Computed values

1. Sc8AsSe7 in Fm-3m: DFT (r2SCAN) volume of the conventional unit cell 1307 Å³, number of formula units Z 4
2. orthorhombic Sn₂Ni₂NbSc in Pmn2₁, No. 31: DFT (r2SCAN) volume of the conventional unit cell (12 atoms) 219.0 Å³
3. Cu2HgSiTe2S2 in Fmm2: PET-OMAD-S (machine-learned potential) unit cell volume (Z = 4) 734.5 Å³
4. Ti6RuAl in C2/m: DFT (r2SCAN) volume of the unit cell (Z = 2) 259.2 Å³
5. Ca2LaNbO6 in C2/m: MACE-MPA-0 (machine-learned potential) cell volume (20 atoms) 294.0 Å³
6. monoclinic BiSeCl in P2₁/m, No. 11: MACE-MPA-0+D3(BJ) (machine-learned potential) volume of the conventional unit cell 178.3 Å³, number of formula units Z 2
7. breithauptite (NiSb) in P63/mmc: DFT (PBE) unit cell volume (4 atoms) 70.71 Å³
8. tetragonal GaAlRh₂Li₄ in P-4m2, No. 115: DFT (PBEsol) conventional cell volume 105.6 Å³, number of atoms in the cell 8, volume per atom 13.20 Å³
9. ScNaSe2 in R3m: DFT (r2SCAN) volume of the conventional unit cell (hexagonal axes, 12 atoms) 306.8 Å³
10. 4H-MnSrO₃: r2SCAN+U volume of the unit cell (Z = 4) 233.4 Å³, volume per atom 11.67 Å³
11. monoclinic In₅P₃Sb₂ in Cm, No. 8: MACE-MPA-0 (machine-learned potential) unit-cell volume 599.9 Å³, number of formula units Z 2
12. monoclinic Sc₆P₃TeS₂ in C2/m, No. 12: DFT (r2SCAN) volume of the unit cell 469.7 Å³, number of formula units Z 2, volume per atom 19.57 Å³
13. orthorhombic Ni₁₂Co₅Fe in Cmmm, No. 65: PET-OMat-S (machine-learned potential) cell volume V (Z = 2) 389.7 Å³, volume per atom 10.83 Å³
14. tetragonal W₅Nb₄ in I4/mmm, No. 139: r2SCAN+D3(BJ)-ATM cell volume V 298.2 Å³, number of formula units Z 2
15. tetragonal CeSiO₄ in I4₁/amd, No. 141: hybrid DFT (HSE06) unit cell volume 300.2 Å³, number of formula units Z 4
16. monoclinic Y₄O₂I₃Br in Cm, No. 8: rev-vdW-DF2 volume of the conventional unit cell 560.6 Å³, number of atoms in the cell 20
17. Li3AgCl4 in I-42m: OFR2 unit cell volume (Z = 2) 335.3 Å³, volume per atom 20.95 Å³
18. orthorhombic Ca₄OS₃ in Pmn2₁, No. 31: SevenNet-l3i5 (machine-learned potential) volume of the conventional unit cell 406.1 Å³, number of formula units Z 2
19. cubic ZnTe₂ in Pa-3, No. 205: r2SCAN+rVV10 volume of the unit cell 319.6 Å³, number of atoms in the cell 12
20. anatase TiO2 in I41/amd: LAK conventional cell volume 140.8 Å³, number of atoms in the cell 12, volume per atom 11.74 Å³
21. tetragonal ordered Hf₀.₅Zr₀.₅Se₂ in P-4m2, No. 115: DFT (PBE) unit cell volume 145.1 Å³, number of atoms in the cell 6
22. monoclinic Ga₂La₆BC in Cm, No. 8: DFT (PBEsol) conventional cell volume 515.0 Å³, number of atoms in the cell 20
23. rhombohedral Ga₅As₄Sb in R3m, No. 160: GFN1-xTB (tight binding) unit cell volume (hexagonal axes) 752.0 Å³, number of formula units Z 3, volume per atom 25.07 Å³
24. orthorhombic Cu₂Y in Imma, No. 74: LAK cell volume V 224.0 Å³, number of formula units Z 4